Computed values

r²SCAN+D3(BJ)-ATM predicts that BiLiO₆Te (space group Imma) has a unit-cell volume (Z = 4) of 551.1 Å³ and a volume per atom of 15.31 Å³.
MACE-MPA-0 (machine-learned potential) gives ordered ZnSe₀.₂Te₀.₈ (space group I4̄) a volume of the conventional unit cell (20 atoms) of 569.9 Å³ and a volume per atom of 28.50 Å³.